HSE06 + spin-orbit coupling gives the InAs1−xSbx (x = 0.0625)/GaSb interface on InAs0.8125Sb0.1875(001) an electron barrier from the first layer into the second of 0.814 eV, a hole barrier from the first layer into the second of -0.483 eV, a calculated first layer's gap of 0.132 eV and a calculated second layer's gap of 0.463 eV.
HSE06 + spin-orbit coupling predicts that the AlxGa1−xP (x = 0.375)/Al0.1875Ga0.8125As0.125P0.875 interface on Al0.375Ga0.625P(001) has an electron barrier from the first layer into the second of 0.111 eV, a hole barrier from the first layer into the second of -0.214 eV, a calculated first layer's gap of 2.235 eV and a calculated second layer's gap of 2.132 eV.
a dielectric-dependent hybrid + spin-orbit coupling gives SrTiO3/NaSbO3 on LaAl0.75Ga0.25O3(001) (remark: this method failed a lab check: barrier for electrons) an electron barrier from the first layer into the second of -0.913 eV.
a dielectric-dependent hybrid + spin-orbit coupling predicts that Na0.5Ag0.5TaO3/KTaO3 on K0.5Ag0.5TaO3(001) (remark: this method failed a lab check: barrier for electrons) has an electron barrier from the first layer into the second of -0.320 eV.
HSE06 + spin-orbit coupling gives the Al0.0625Ga0.9375As0.5625Sb0.4375/In0.25Al0.5625Ga0.1875As interface on InP(001) an electron barrier from the first layer into the second of 0.160 eV, a hole barrier from the first layer into the second of 0.563 eV, a calculated first layer's gap of 0.764 eV and a calculated second layer's gap of 1.49 eV.
HSE06 + spin-orbit coupling predicts that the InxGa1−xAs (x = 0.4375)/GaAs1−xSbx (x = 0.0625) interface on GaAs(001) has an electron barrier from the first layer into the second of 0.298 eV, a hole barrier from the first layer into the second of 0.0508 eV, a calculated first layer's gap of 0.784 eV and a calculated second layer's gap of 1.13 eV.
HSE06 + spin-orbit coupling gives the ZnS0.1875Se0.75Te0.0625/Zn0.375Cd0.625S0.9375Se0.0625 interface on GaAs(001) an electron barrier from the first layer into the second of -0.538 eV, a hole barrier from the first layer into the second of 0.626 eV, a calculated first layer's gap of 2.263 eV and a calculated second layer's gap of 2.351 eV.
HSE06 + spin-orbit coupling gives the GaSb/In0.4375Ga0.5625As0.5Sb0.5 interface on GaSb(110) an electron barrier from the first layer into the second of -0.573 eV, a hole barrier from the first layer into the second of 0.232 eV, a calculated first layer's gap of 0.593 eV and a calculated second layer's gap of 0.252 eV.
HSE06 + spin-orbit coupling predicts that In0.0625Ga0.9375As0.5P0.5/GaAs on GaAs(001) has an electron barrier from the first layer into the second of -0.196 eV, a hole barrier from the first layer into the second of -0.162 eV, a calculated first layer's gap of 1.662 eV and a calculated second layer's gap of 1.304 eV.
a dielectric-dependent hybrid + spin-orbit coupling predicts that the β-AlxIn1−xGaO3 (x = 0.75)/β-(AlxGa1−x)2O3 (x = 0.75) interface on β-AlGaO3(−201) has an electron barrier from the first layer into the second of 0.784 eV, a calculated first layer's gap of 5.64 eV and a calculated second layer's gap of 6.93 eV.
a dielectric-dependent hybrid + spin-orbit coupling predicts that the β-AlxIn1−xGaO3 (x = 0.5)/β-(AlxGa1−x)2O3 (x = 0.375) interface on β-Ga2O3(010) has an electron barrier from the first layer into the second of 0.878 eV, a calculated first layer's gap of 4.69 eV and a calculated second layer's gap of 5.78 eV.
HSE06 + spin-orbit coupling gives the Zn0.875Cd0.125S0.3125Se0.6875/Zn0.375Cd0.5Mg0.125S interface on GaAs(001) an electron barrier from the first layer into the second of -0.265 eV, a hole barrier from the first layer into the second of 0.654 eV, a calculated first layer's gap of 2.325 eV and a calculated second layer's gap of 2.714 eV.
a dielectric-dependent hybrid + spin-orbit coupling predicts that BiAl0.75Ga0.25O3/LaGaO3 on BiAl0.75Ga0.25O3(001) (remark: this method failed a lab check: barrier for electrons) has an electron barrier from the first layer into the second of 1.284 eV.
HSE06 + spin-orbit coupling gives the ZnSe1−xTex (x = 0.125)/GaAs interface on GaAs(110) (remark: this method failed a lab check: barrier for electrons) an electron barrier from the first layer into the second of -0.111 eV.
HSE06 + spin-orbit coupling predicts that Si0.21875Ge0.78125/Si0.9375Sn0.0625 on Si(001) has an electron barrier from the first layer into the second of -0.311 eV, a hole barrier from the first layer into the second of 0.567 eV, a calculated first layer's gap of 0.590 eV and a calculated second layer's gap of 0.846 eV.
a dielectric-dependent hybrid + spin-orbit coupling gives the LaxBi1−xAlO3 (x = 0.5)/NaSbO3 interface on LaAlO3(001) (remark: this method failed a lab check: barrier for electrons) an electron barrier from the first layer into the second of -1.34 eV.
a dielectric-dependent hybrid + spin-orbit coupling predicts that β-Ga2O3/β-In0.25Ga1.75O3 on β-Ga2O3(010) has an electron barrier from the first layer into the second of -0.237 eV, a calculated first layer's gap of 5.041 eV and a calculated second layer's gap of 4.846 eV.
HSE06 + spin-orbit coupling predicts that InAs0.125P0.875/In0.625Ga0.375As on In0.625Ga0.375As(110) has an electron barrier from the first layer into the second of -0.308 eV, a hole barrier from the first layer into the second of -0.368 eV, a calculated first layer's gap of 1.201 eV and a calculated second layer's gap of 0.524 eV.
a dielectric-dependent hybrid + spin-orbit coupling gives the KxAg1−xTaO3 (x = 0.5)/SrxPb1−xTiO3 (x = 0.5) interface on SrTiO3(001) (remark: this method failed a lab check: barrier for electrons) an electron barrier from the first layer into the second of -0.108 eV.
HSE06 + spin-orbit coupling gives InAs/In0.25Al0.75As0.25Sb0.75 on InAs(001) an electron barrier from the first layer into the second of 1.39 eV, a hole barrier from the first layer into the second of -0.234 eV, a calculated first layer's gap of 0.300 eV and a calculated second layer's gap of 1.46 eV.
HSE06 + spin-orbit coupling gives the Si1−xGex (x = 0.90625)/Si1−xGex (x = 0.6875) interface on Si0.1875Ge0.8125(001) an electron barrier from the first layer into the second of -0.124 eV, a hole barrier from the first layer into the second of 0.180 eV, a calculated first layer's gap of 0.808 eV and a calculated second layer's gap of 0.863 eV.
HSE06 + spin-orbit coupling predicts that Ge0.9375Sn0.0625/ZnS0.0625Se0.9375 on Ge(110) (remark: this method failed a lab check: barrier for electrons) has an electron barrier from the first layer into the second of 0.126 eV.
HSE06 + spin-orbit coupling predicts that InP/In0.875Al0.125As0.25P0.75 on InP(001) has an electron barrier from the first layer into the second of 0.049 eV, a hole barrier from the first layer into the second of -0.079 eV, a calculated first layer's gap of 1.384 eV and a calculated second layer's gap of 1.354 eV.
a dielectric-dependent hybrid + spin-orbit coupling predicts that the β-(InxGa1−x)2O3 (x = 0.25)/β-Al1.25In0.5Ga0.25O3 interface on β-Al0.25In0.25Ga1.5O3(001) has an electron barrier from the first layer into the second of 0.720 eV, a calculated first layer's gap of 4.58 eV and a calculated second layer's gap of 5.55 eV.